DFT results

amorphous Zr53Ni24N23 by r²SCAN (remark: a learned potential made the glass) -> material density 7.008 g/cc, mean coordination 10.7, average bond length 2.809 angstrom, ΔEf -0.882 eV/atom
Co2Al2S5 [Pm, No. 6] by r2SCAN+rVV10 -> D_calc 3.25 g/cc, formation energy with respect to competing phases 24 meV/atom, cohesive energy of the solid 4.56 eV/atom
Au2SbSe [R-3m, No. 166] by r²SCAN -> imaginary part of the interband dielectric function at 0.5 eV 75, imaginary part of the interband dielectric function at 0.75 eV 56, imaginary part of the interband dielectric function at 1 eV 58, imaginary part of the interband dielectric function at 1.25 eV 36, imaginary part of the interband dielectric function at 1.5 eV 24, imaginary part of the interband dielectric function at 2 eV 20
MgAl2TeS6 [C2/c, No. 15] by r²SCAN -> 46 component of the elastic stiffness tensor in Voigt notation 4.8 GPa
Co3Pt2PdNi2 [Pmmm], +2.4% uniaxial strain along [001], other dimensions held by MACE-MPA-0 (machine-learned potential) -> energy relative to the unstrained structure 6.664 meV/atom, uniaxial stress σ (positive in tension) 6.722 GPa
BaPtTaO6 [P312, No. 149] by r²SCAN -> NN Pt–O separation 1.99 angstrom, NN Ta–O separation 1.99 angstrom, NN Ba–O separation 2.70 angstrom
HfZr4Zn3 [P4/mmm, No. 123] by r²SCAN -> density of states at the Fermi energy 0.67 per eV per atom
Rb2CeSnTe4 [P2/m, No. 10] by r2SCAN+rVV10 -> saturation magnetisation μ_0M_s 0.039 T